Simulation summary

According to r²SCAN+rVV10, Rb<sub>2</sub>CeSc<sub>2</sub>Se<sub>6</sub> [C2/m] has an effective hole mass parallel to a of 0.67 m₀, a hole mass along the b-axis of 0.91 m₀ and an effective hole mass along the ab-plane normal of 40 m₀.
At the r²SCAN+rVV10 level, C<sub>12</sub>H<sub>10</sub>CdCl<sub>2</sub>N<sub>2</sub>O<sub>6</sub> [P2<sub>1</sub>/c] shows a c-axis hole effective mass of 1.0 m₀ and a hole mass along the b-axis of 2.8 m₀.
In the lab, Se (trigonal, P3121) shows a hole mass of 1.4 m_e (density-of-states). At the r²SCAN+rVV10 level, Se [P2<sub>1</sub>2<sub>1</sub>2<sub>1</sub>] shows an effective hole mass parallel to a of 2.9 m₀, a c-axis hole effective mass of 4.1 m₀ and a hole mass along the b-axis of 4.9 m₀.
At the r2SCAN meta-GGA level, K2MoO2(P2O7) [C2/c] shows a hole effective mass m<sub>h</sub>* at 13° to the [101] axis of 32 m₀.
According to r2SCAN meta-GGA, NaGa(TeO<sub>3</sub>)<sub>2</sub> [Pbca] has a hole mass along the b-axis of 3.1 m₀, an effective hole mass parallel to a of 4.3 m₀ and a c-axis hole effective mass of 4.7 m₀.
At the r²SCAN+U level, MgCrF<sub>4</sub> [C2/c] shows a hole effective mass at 19° from the c axis of 24 m₀, a hole mass along the b-axis of 26 m₀ and an effective mass of holes at 19° to the bc-plane normal of 49 m₀.
At the r²SCAN+rVV10 level, Cl4 Cs2 I2 Pd1 [I4/mmm, No. 139] shows a m<sub>h</sub>* (ab plane) of 1.6 m₀ and a c-axis hole effective mass of 1.1 m₀.
According to r2SCAN meta-GGA, PuO(CO<sub>3</sub>) [P6<sub>3</sub>/mmc] has a m<sub>h</sub>* (ab plane) of 4.3 m₀ and a c-axis hole effective mass of 8.3 m₀.
According to r2SCAN meta-GGA, Cs<sub>3</sub>HS<sub>2</sub>O<sub>8</sub> [C2/m] has a hole effective mass m<sub>h</sub>* at 15° to the [10−1] axis of 11 m₀, a hole mass along the b-axis of 21 m₀ and a [101] hole mass of 22 m₀.
At the r²SCAN+U level, RaVSi<sub>2</sub>O<sub>7</sub> [I4/mmm] shows a m<sub>h</sub>* (ab plane) of 7.2 m₀.
At the r2SCAN meta-GGA level, PdTeO<sub>4</sub> [Pbcn] shows a c-axis hole effective mass of 2.2 m₀, an effective hole mass parallel to a of 2.5 m₀ and a hole mass along the b-axis of 4.4 m₀.
At the r2SCAN meta-GGA level, Mg<sub>2</sub>Si<sub>2</sub>AsP<sub>3</sub> [C2] shows an effective mass of holes at 16° to the bc-plane normal of 0.35 m₀, a hole mass along the b-axis of 0.63 m₀ and a hole effective mass at 16° from the c axis of 0.68 m₀.
At the r2SCAN meta-GGA level, La<sub>2</sub>AgCuO<sub>2</sub>Se<sub>2</sub> [P-4m2] shows a m<sub>h</sub>* (ab plane) of 0.63 m₀ and a c-axis hole effective mass of 2.2 m₀.
According to r²SCAN+rVV10, GdDyS<sub>2</sub>Cl<sub>2</sub> [Pmm2] has a hole mass along the b-axis of 0.21 m₀ and an effective hole mass parallel to a of 1.3 m₀.
According to r²SCAN+rVV10, Ca<sub>2</sub>EuSbBr<sub>3</sub> [P4/mmm] has a m<sub>h</sub>* (ab plane) of 11 m₀ and a c-axis hole effective mass of 13 m₀.
According to r2SCAN meta-GGA, Na<sub>2</sub>Mg<sub>3</sub>F<sub>8</sub> [C2/m] has a hole mass along the b-axis of 4.5 m₀ and an effective mass of holes at 9° to the bc-plane normal of 32 m₀.
According to r²SCAN+rVV10, Na<sub>2</sub>AgSnCl<sub>8</sub> [P-1] has a hole effective mass m<sub>h</sub>* at 16° from the (001) normal of 12 m₀ and a hole eff. mass (6° from a) of 26 m₀.
At the r²SCAN+rVV10 level, InGaP<sub>2</sub>S<sub>8</sub> [P222] shows a hole mass along the b-axis of 1.3 m₀, a c-axis hole effective mass of 1.7 m₀ and an effective hole mass parallel to a of 2.2 m₀.
According to r²SCAN+rVV10, Y<sub>2</sub>PoS<sub>2</sub> [P-3m1] has a m<sub>h</sub>* (ab plane) of 0.64 m₀ and a c-axis hole effective mass of 1.6 m₀.
According to r²SCAN+rVV10, ZnSnSbP [Cc] has a hole effective mass at 11° from the c axis of 0.088 m₀, a hole mass along the b-axis of 0.57 m₀ and an effective mass of holes at 11° to the bc-plane normal of 1.4 m₀.
At the r2SCAN meta-GGA level, PbOsF<sub>6</sub> [P-1] shows a hole effective mass m<sub>h</sub>* at 10° to the [111] axis of 6.6 m₀ and a hole eff. mass (7° from a) of 20 m₀.
According to r²SCAN+rVV10, Li<sub>2</sub>Mg(SeO<sub>3</sub>)<sub>2</sub> [P-3] has a m<sub>h</sub>* (ab plane) of 3.8 m₀ and a c-axis hole effective mass of 2.1 m₀.
According to r²SCAN+U, Ba<sub>6</sub>Y<sub>2</sub>Fe<sub>4</sub>O<sub>15</sub> [P2/c] has a c-axis hole effective mass of 7.9 m₀.
According to r²SCAN+rVV10, Ge(SO4)2 [C2/m] has a hole effective mass m<sub>h</sub>* at 2° from the (001) normal of 4.5 m₀, a hole eff. mass (2° from a) of 8.2 m₀ and a hole mass along the b-axis of 15 m₀.
At the r2SCAN meta-GGA level, Bi2(SeO3)2(SeO4) [C2/c] shows a hole eff. mass (24° from a) of 6.2 m₀, a hole mass along the b-axis of 12 m₀ and a hole effective mass m<sub>h</sub>* at 24° from the (001) normal of 13 m₀.
At the r²SCAN+rVV10 level, InBr2F [Immm] shows a hole mass along the b-axis of 1.5 m₀, a c-axis hole effective mass of 3.3 m₀ and an effective hole mass parallel to a of 14 m₀.
At the r2SCAN meta-GGA level, Cs<sub>3</sub>B<sub>6</sub>H<sub>12</sub>S<sub>4</sub>Br [P6<sub>3</sub>mc] shows a m<sub>h</sub>* (ab plane) of 17 m₀ and a c-axis hole effective mass of 9.5 m₀.
According to r2SCAN meta-GGA, CsPdRhF<sub>6</sub> [Imma] has a hole mass along the b-axis of 4.9 m₀, a c-axis hole effective mass of 19 m₀ and an effective hole mass parallel to a of 38 m₀.
At the r2SCAN meta-GGA level, Y<sub>3</sub>SbO<sub>7</sub> [Cmcm] shows an effective hole mass parallel to a of 0.81 m₀, a c-axis hole effective mass of 3.0 m₀ and a hole mass along the b-axis of 3.1 m₀.
At the r²SCAN+rVV10 level, AuAlS<sub>2</sub> [Cmme] shows an effective hole mass parallel to a of 0.96 m₀, a c-axis hole effective mass of 1.0 m₀ and a hole mass along the b-axis of 15 m₀.
At the r²SCAN+rVV10 level, AgCdCl3 [C2/m] shows a hole mass along the b-axis of 3.8 m₀ and a hole effective mass m<sub>h</sub>* at 7° from the (001) normal of 9.7 m₀.
According to r²SCAN+rVV10, C<sub>22</sub>H<sub>30</sub>NiS<sub>4</sub> [P-1] has a hole mass along the b-axis of 2.6 m₀.